Calculated properties

rhombohedral NaBiSeS (R3m, rhombohedral); r2SCAN+rVV10; ab-plane effective electron mass 0.17 m_e; effective mass of electrons along the crystallographic c axis 1.8 m_e
rhombohedral BiScO3 (R3c, rhombohedral); r²SCAN; wavenumber of the lowest-lying optical phonon at the Brillouin zone centre (negative if imaginary) 75.65 cm⁻¹; average lattice thermal conductivity at 300 K 3.422 W/m·K; κ_L (⊥ c, 300 K) 3.337 W/m·K; average lattice thermal conductivity of the isotopically pure crystal at 300 K 3.422 W/m·K
rhombohedral RbNdS2 (R-3m, rhombohedral), at 600 K; r2SCAN+rVV10; wavenumber below which modes carry 50% of the heat in a polycrystal with 100 nm grains 58 cm⁻¹; wavenumber below which modes carry 90% of the heat in a polycrystal with 100 nm grains 115 cm⁻¹
hexagonal BaSi4O9 (P-6c2, hexagonal), C on the O site, site 6k at 0.4 0.26 0.25; r2SCAN with HSE06 band edges (remark: further charges may be stable); photoluminescence linewidth at 300 K for recombination of a conduction-band electron with the defect in charge state 0 0.78 eV
monoclinic La2MgTiO6 (C2/m, monoclinic); r²SCAN; E above hull 5 meV atom⁻¹; E_coh 6.69 eV/atom; crystal density 6.09 g cm⁻³
Ti5ZnB8 (P-6m2); r²SCAN; crystal density 4.76 g cm⁻³; energy above the lowest-energy combination of other phases 37 meV atom⁻¹; E_coh 6.28 eV/atom; electronic density of states at the Fermi level N(E_F) 0.18 per eV per atom
trigonal Cs3PbMn2Cl9 (P-3m1, trigonal); r2SCAN+U+rVV10; ΔE_f -1.9 eV/atom
triclinic C10H13ClN4O3 (P-1, triclinic); r2SCAN+rVV10; first-neighbor distance r(H–N) 1.01 Å; first-neighbor distance r(C–H) 1.09 Å; first-neighbor distance r(C–O) 1.22 Å; first-neighbor distance r(C–N) 1.32 Å; nearest-neighbour spacing d(C–C) 1.40 Å; first-neighbor distance r(C–Cl) 1.81 Å
Mn2CoIr (I-4m2); r²SCAN; volume-specific absorption cross-section σ_abs/V of a small sphere in H₂O (400–700 nm) 10 μm²/μm³; volume-specific absorption cross-section σ_abs/V of a small sphere in H₂O (700–1350 nm) 3.3 μm²/μm³
amorphous Ta2O5, interstitial N, mean over sites; HSE (remark: this method failed its lab check; a learned potential made the glass); (−3/+1) level relative to the valence band maximum 2.83 eV; (−3/+1) level's depth below the conduction band minimum 2.05 eV
rhombohedral ZnGe(SO4)3 (R3c, rhombohedral); r²SCAN; single-crystal elastic constant C11 103 GPa; single-crystal elastic constant C12 28.5 GPa; single-crystal elastic constant C13 77.3 GPa; single-crystal elastic constant C33 187 GPa; single-crystal elastic constant C44 56.8 GPa; single-crystal elastic constant C14 -14.2 GPa
Fe6GaAl (P4/mmm); r²SCAN; ρλ along the worst axis 18.4 ×10⁻¹⁶ Ω m²; transport spin polarization P_t 23 %